* Ti3Rh4Cu intermetallic [R-3m, No. 166]: r2SCAN unit cell volume (hexagonal axes, 24 atoms) 339.6 Å³, volume per atom 14.15 Å³